| formula | space group | method | threshold energy for interband transitions to give ε″ = 1 (most conductive or averaged polarisation) [eV] | lowest plasmon energy for the most conductive or the average polarisation [eV] |
|---|---|---|---|---|
| NaBaB12 | Fm-3m | r2SCAN, for the best-conducting or the mean polarisation | 0.31 | 1.59 |
| BaAg6Al4Ge2O12 | C2/m | r2SCAN, for the best-conducting or the mean polarisation | 3.76 | 2.15 |